Task: estimate the r²SCAN+rVV10 result for CsTlPdCl4 (space group Pmmm).
Answer: electron effective mass m* 1.30 m0

Q: What does LDA give for AuRhO2 (space group R-3m)?
A: The electron effective mass m* is 0.55 m0.

Task: estimate the r²SCAN result for Li3Tb2YSe6 (space group C2/m).
Answer: electron effective mass m* 0.45 m0

Task: estimate the r²SCAN+U result for MgV4O8 (space group Pm).
Answer: electron effective mass m* 15.00 m0

Task: estimate the r²SCAN result for NdPuZn2Sb2O2 (space group P4mm).
Answer: electron effective mass m* 17.00 m0

Task: estimate the LDA result for B5N2P2As (space group Imm2).
Answer: electron effective mass m* 0.30 m0

Q: What does SCAN give for KGaBr6 (space group P1) (remark: doubtful)?
A: The electron effective mass m* is 2.11 m0.

Task: estimate the r²SCAN+rVV10 result for C14H21NO2S (space group P1).
Answer: electron effective mass m* 5.40 m0

Q: What does r²SCAN give for tarapacaite (K2CrO4)?
A: The electron effective mass m* is 9.40 m0.

Task: estimate the r²SCAN result for Na6AuF12 (space group P-1).
Answer: electron effective mass m* 19.00 m0

Task: estimate the r²SCAN result for ThNF (space group R-3m).
Answer: electron effective mass m* 1.30 m0

Q: What does r²SCAN+rVV10 give for C10H22O2 (space group P21/c)?
A: The electron effective mass m* is 3.40 m0.

Task: estimate the r²SCAN+rVV10 result for C24H32CdN4O14S2 (space group P-1).
Answer: electron effective mass m* 21.00 m0

Task: estimate the r²SCAN result for La4B6O15 (space group C2/c).
Answer: electron effective mass m* 5.30 m0

Q: What does r²SCAN+rVV10 give for KMnPuTe3 (space group P21/m)?
A: The electron effective mass m* is 13.00 m0.

Task: estimate the HISS result for NiCo2HfO6 (space group R3) (+2.4% biaxial strain in (0001), no Poisson relaxation).
Answer: electron effective mass m* 1.41 m0

Q: What does r²SCAN give for SnW2O8 (space group P2/c)?
A: The electron effective mass m* is 0.92 m0.

Task: estimate the r²SCAN result for CaCoH3 (space group Pm-3m).
Answer: electron effective mass m* 2.20 m0

Task: estimate the HSE result for Li6AsSb (space group P-6m2).
Answer: electron effective mass m* 0.28 m0

Task: estimate the r²SCAN+U+rVV10 result for scacchite (MnCl2) (space group R-3m).
Answer: electron effective mass m* 1.80 m0

Q: What does r²SCAN+U give for CrAsO4 (space group Cmcm)?
A: The electron effective mass m* is 1.00 m0.

Task: estimate the r²SCAN+U+rVV10 result for NaPbCrCl6 (space group P-31c).
Answer: electron effective mass m* 5.50 m0

Q: What does r²SCAN give for Mg4SnSiO8 (space group P3m1) (under uniaxial strain of +1% in the [1-100] direction)?
A: The electron effective mass m* is 0.45 m0.

Q: What does vdW-DF-cx give for CsRb2Ag3As2 (space group R-3m)?
A: The electron effective mass m* is 0.34 m0.

Q: What does r²SCAN give for BaTmPuO6 (space group P-31c)?
A: The electron effective mass m* is 20.00 m0.

Q: What does r²SCAN+rVV10 give for C32H30N10O4S2 (space group P-1)?
A: The electron effective mass m* is 6.30 m0.

Q: What does HSE give for K2Ge2Se5 (space group P21/c)?
A: The electron effective mass m* is 0.39 m0.

Q: What does r²SCAN give for KAgF4 (space group I4/mcm)?
A: The electron effective mass m* is 6.90 m0.

Q: What does LDA give for Ge4RuP4 (space group P1) (remark: doubtful)?
A: The electron effective mass m* is 0.25 m0.

Task: estimate the r²SCAN result for FrLuF4 (space group C2/c).
Answer: electron effective mass m* 0.50 m0

Q: What does r²SCAN+rVV10 give for LiC5H3O2N4·2H2O (space group P1)?
A: The electron effective mass m* is 2.50 m0.

Q: What does r²SCAN give for HfZrSiO6 (space group P3m1)?
A: The electron effective mass m* is 1.56 m0.